Computed values

With HSEsol, we obtain for K<sub>5</sub>Na<sub>3</sub>S<sub>4</sub> (space group Pm, No. 6) a unit cell volume (12 atoms) of 308.8 Å³ and a volume per atom of 25.73 Å³. Calculations on RbAgPuBr<sub>6</sub> (space group P-31c, No. 163) with r²SCAN+U yield a unit cell volume of 700.7 Å³ and a number of atoms in the cell of 18. With LDA, we obtain for monoclinic zinc tungstate a volume of the unit cell (Z = 2) of 126.5 Å³. With SevenNet-l3i5 (machine-learned potential), we obtain for KYIn<sub>2</sub>I<sub>6</sub> (space group R3, No. 146) a unit-cell volume (hexagonal axes, Z = 3) of 1555 Å³. Calculations on La<sub>6</sub>Ag<sub>3</sub>N (space group P2<sub>1</sub>/c, No. 14) with r²SCAN yield a unit cell volume of 588.2 Å³ and a number of atoms in the cell of 20. Calculations on NiTaO<sub>4</sub> (space group I-4m2, No. 119) with vdW-DF-cx yield a volume of the conventional unit cell of 138.2 Å³ and a number of atoms in the cell of 12. With N12, we obtain for Zr4CN (space group I-4m2) a cell volume V of 196.2 Å³, a number of atoms in the cell of 12 and a volume per atom of 16.35 Å³. Calculations on Ba<sub>6</sub>Sb<sub>2</sub>PBr<sub>3</sub> (space group C2/m, No. 12) with r²SCAN+rVV10 yield a unit cell volume (24 atoms) of 962.6 Å³ and a volume per atom of 40.11 Å³. Calculations on NiPdF<sub>6</sub> (space group R-3, No. 148) with r²SCAN+U yield a conventional cell volume (hexagonal axes) of 281.3 Å³ and a number of formula units Z of 3. With PBEsol, we obtain for Sc4Tl3InSe8 (space group R-3m) a cell volume (hexagonal axes, 48 atoms) of 1190 Å³. With PBEsol, we obtain for InTa3Bi5 (space group P6/mmm) a volume of the conventional unit cell (9 atoms) of 251.3 Å³. Calculations on PbBeS<sub>2</sub> (space group R3m, No. 160) with LDA yield a unit cell volume (hexagonal axes, Z = 3) of 256.2 Å³ and a volume per atom of 21.35 Å³.